Q: What does r2SCAN+D4 give for Lu2HfS5 (P-1, triclinic)?
A: The bulk modulus is 37 GPa.

Q: What does DFT-r2SCAN give for Li5Nb6O18 (P1)?
A: The bulk modulus is 106 GPa.

Q: What does DFT-r2SCAN give for Mg2CoSi2 (C2/m, monoclinic)?
A: The bulk modulus is 100 GPa.

Task: estimate the DFT-r2SCAN result for HfNb3Mo2 (P4/mmm, tetragonal).
Answer: bulk modulus 179 GPa

Task: estimate the rVV10 result for Nb2SnSSe5 (P3m1).
Answer: bulk modulus 40 GPa

Task: estimate the DFT-r2SCAN result for ZnAuO2 (R-3m, rhombohedral).
Answer: bulk modulus 151 GPa

Task: estimate the r2SCAN+rVV10 result for BaY2Se4 (Pnma, orthorhombic).
Answer: bulk modulus 57 GPa

Task: estimate the DFT-r2SCAN result for Ni5Ge (Cmmm, orthorhombic).
Answer: bulk modulus 210 GPa